Calculated properties

We ran r²SCAN+U on monoclinic BaV4O9 (P2/c) (remark: without LO-TO splitting) and found that its highest Γ-point phonon frequency is 999 1/cm.
When Y2Pd4AlSi3 (P-4m2) is calculated with DFT-r2SCAN, the theoretical VBM–CBM gap is 0.0 eV.
When Co4NiRh2Pt2 (C2/m) is calculated with DFT-r2SCAN, the ρλ product along the least favorable axis is 12.7 ×10⁻¹⁶ Ω m² and the spin polarisation of the current is 42 %.
When tetragonal Nb3Ru4Cu (I4/mmm) (-2.4% biaxial strain in the (001) plane) is calculated with DFT-PBEsol, the frequency of the lowest Γ-point optical mode (negative values denote imaginary frequencies) is 105.7 1/cm.
When CsCl-type PdCu is calculated with DFT-r2SCAN, the differential Raman cross section per unit volume of the strongest line is 0 ×10⁻⁹ per cm per sr and the total Raman efficiency S_tot is 0 ×10⁻⁹ per cm per sr.
When a (011)-oriented orthorhombic nickel germanide surface (Ge-terminated, with Ni beneath) is calculated with DFT-r2SCAN, the out-of-plane displacement of outer germanium atoms (positive away from the slab centre) is -0.08 Å.
When C4H4Li2O6 (Cc) is calculated with r²SCAN+rVV10, the bulk modulus K is 34 GPa.
We ran r²SCAN+U on monoclinic UZr2F12 (C2/m) and found that its electron occupation of the 6d subshell per uranium atom is 1.1, its band center ε_6d − E_VBM of occupied U states is -5.63 eV, its electron occupation of the 5f subshell per uranium atom is 2.5, its band center ε_5f − E_VBM of occupied U states is -0.88 eV, its electron occupation of the 4d subshell per zirconium atom is 1.4 and its band center ε_4d − E_VBM of occupied Zr states is -5.71 eV.
We ran DFT-r2SCAN on tetragonal Y2Ir4Ga3Al (P-4m2) and found that its reflectivity for light of wavelength 450 nm is 55 %, its reflectivity for light of wavelength 550 nm is 54 %, its reflectivity for light of wavelength 633 nm is 54 % and its reflectivity for light of wavelength 650 nm is 54 %.
We ran r²SCAN+rVV10 shifted to the HSE06 gap on tetragonal BaIn2Te4 (I4/m) and found that its theoretical onset–gap separation (E_onset − E_gap) is 0.84 eV, its photon energy at which the direct absorption coefficient reaches 10 μm⁻¹ is 2.49 eV, its absorption coefficient at 589 nm from direct transitions is 0.00 per μm and its maximum theoretical PV efficiency for a 0.5-micrometer-thick absorber (direct absorption only) is 8.6 %.
When FeRe2N3 (P4/mmm) (no spin) is calculated with DFT-r2SCAN, the E_form is 0.1 eV atom⁻¹.
When triclinic CsNa2Li4B7O14 (P-1) is calculated with DFT-r2SCAN, the bulk modulus K is 58 GPa.
When MnFe3Al (P21/c) is calculated with DFT-r2SCAN, the ρλ product along the least favorable axis is 14.9 ×10⁻¹⁶ Ω m² and the spin polarisation of the current is 86 %.
We ran r²SCAN+SOC on Zn_Ge in cubic Ca3Ru4Ge4 (I-43m) (1 in 12) and found that its DOS within ~0.4 eV of EF is 0.526 states/eV per atom.
When Y2CoPdC (P4/mmm) (+2% biaxial strain in the (001) plane) is calculated with DFT-HSE06, the theoretical VBM–CBM gap is 0.0 eV.
When LiNbO2 (P63/mmc) is calculated with DFT-HSE06, the theoretical minimum vertical band gap is 2.450 eV.
When monoclinic Pt3Ga5Ge (C2/c) is calculated with DFT-r2SCAN, the shortest Pt–Ge distance is 2.55 Å and the shortest Pt–Ga distance is 2.57 Å.
When orthorhombic HfZrCo (Fmmm) is calculated with DFT-r2SCAN, the average Hf Bader charge is 0.84 e, the average Zr Bader charge is 0.97 e and the average Co Bader charge is -1.82 e.
When H_i in double perovskite Ba2MgMoO6 is calculated with r²SCAN with HSE06 band edges (remark: further charges may be stable), the E(+1/0) - E_VBM is 2.75 eV and the E_CBM - E(+1/0) is 0.70 eV.
When tetragonal EuNi2Ge2 (I4/mmm) is calculated with DFT-r2SCAN, the G-modulus is 44.1 GPa, the Young's modulus is 115 GPa, the Poisson ratio is 0.30, the calculated density is 8.17 g/cc, the hydrostatic bulk modulus is 95.2 GPa and the A^U is 0.42.
We ran DFT-r2SCAN on the 119Sn Mössbauer spectrum of Tl2Cr2SnS6 (P-31m) and found that its Sn Mössbauer isomer shift with respect to CaSnO3 or SnO2 is 1.27 mm/s, its Sn quadrupole splitting is -0.21 mm/s, its EFG Vzz (Sn) is 2.50 ×10²¹ V/m² and its EFG asymmetry parameter η at the Sn site is 0.24.
When a (10-12)-oriented hexagonal Sc2SbTe surface (P6_3/mmc) is calculated with r²SCAN+rVV10, the surface energy per unit area is 1.0 J/m².
We ran r²SCAN+U+rVV10 on TlGeVCl6 (P312) and found that its in-plane (ab) electron effective mass is 3.3 mₑ and its electron effective mass me* along the c direction is 7.0 mₑ.
We ran DFT-r2SCAN on Sc6Sn2CN (P4/mmm) (remark: metallic, and in good metals electrons carry most of the heat) and found that its ratio of bulk modulus to shear modulus is 1.29, its longitudinal sound velocity is 6.80 km/s, its sound velocity vT (shear mode) is 4.20 km/s, its average sound velocity is 4.63 km/s, its Debye characteristic temperature is 526 K and its minimum phonon thermal conductivity is 1.2 W/m·K.